First-principles data

rVV10 predicts that Pd2TeSeO6 in Cm (uniaxial strain ∥ [010]: +2%, transverse dimensions constant) (remark: doubtful) has a hole mass (harmonic mean over directions) of 2.466 m_e.
r2SCAN+U gives A-site-ordered perovskite BiCu3Cr4O12 a highest NQR line (O) of 0.466 MHz.
r2SCAN meta-GGA predicts that CuSnSbS4 in Imma has a mean phonon frequency (Cu) of 108 cm-1, a mean phonon frequency (Sn) of 118 cm-1, a mean phonon frequency (Sb) of 106 cm-1 and a mean phonon frequency (S) of 219 cm-1.
r2SCAN+rVV10 gives the Nb2CS2/WSSe monolayer (Se side down) contact a unrelaxed work of separation of 0.376 J/m², a spacing of 3.22 Å, a work function of the contact of 5.79 eV and a change of vacuum level on adding the sheet of 0.155 eV.
DFT (PBEsol) gives a (110)-oriented film of TiTaMnIr (ca. 9 Å thick, outermost iridium exchanged for platinum) a work function of 4.52 eV.
r2SCAN shifted to the HSE06 gap predicts that AcP5 in P21/m has a refractive index at 589 nm (nearly perpendicular to the bc plane) of 3.45, a refractive index at 589 nm (at 4° from c) of 3.68 and a refractive index at 589 nm (along b) of 3.64.
r2SCAN+rVV10 predicts that Cs2RbRuCl6 in Fm-3m has a volume of 31.2 Å³/atom.
HSE06 hybrid DFT predicts that In2Al5P3As4 in R3m has a mean electron effective mass of 0.33 m_e.
r2SCAN+rVV10 with HSE06 band edges predicts that the GaS (0001)/MgS (100) interface has a valence offset (film less substrate) of -0.155 eV and a conduction offset (film less substrate) of -1.71 eV.
r2SCAN+rVV10 with HSE06 band edges predicts that the Ba2OTe (001)/rhombohedral InSe (0001) interface has a valence offset (film less substrate) of 0.825 eV and a conduction offset (film less substrate) of 2.12 eV.
r2SCAN meta-GGA gives YIrSi3 in I4mm a unscreened plasma energy of free electrons of 4.20 eV, a lowest plasmon of 18.65 eV, a sunlight absorbed by an opaque piece of 44 %, a daylight through a 10 nm film of 21 %, a width of hyperbolic range of 0.00 eV and a mean interband ε2 from 800 to 2500 nm of 27.
HSE06 hybrid DFT gives a N(O) center in tetragonal LaOF a transition level above valence band (0/-1) of 2.19 eV and a transition level below conduction band (0/-1) of 4.18 eV.
r2SCAN+D3(BJ) gives CO2 in Pbcn (ε_biax = -1.5% in the (100) plane) a lowest optical phonon at the zone centre (negative if imaginary) of -25.80 cm⁻¹.
r2SCAN with HSE06 band edges predicts that Al on Hf's site in Mg2HfO4 in C2/m (remark: further charges may be stable) has a zero phonon line (electron capture at charge 0) of 3.86 eV, a relaxation energy (electron capture at charge 0) of 1.57 eV, a mean phonon energy (electron capture at charge 0) of 54 meV, a lower bound on the Huang Rhys factor (electron capture at charge 0) of 29.1, a classical barrier to nonradiative capture (electron capture at charge 0) of 0.83 eV and an emission peak if radiative (electron capture at charge 0) of 2.29 eV.
HSE12s gives a Sc(Y) center in Y2Pt3CuGa4 in C222 (substitution level 1/6) (remark: doubtful: the cells may differ in a second way, such as a distortion that only some of them made, so their differences needn't come from the stated change) a density of states within about 0.4 eV of the Fermi level of 0.414 states/eV per atom.
HSE06 with spin–orbit coupling predicts that AlP/In0.25Al0.75P on AlP(001) has an electron barrier from the first layer into the second of 0.0852 eV, a hole barrier from the first layer into the second of -0.270 eV, a computed first layer's gap of 2.25 eV and a computed second layer's gap of 2.06 eV.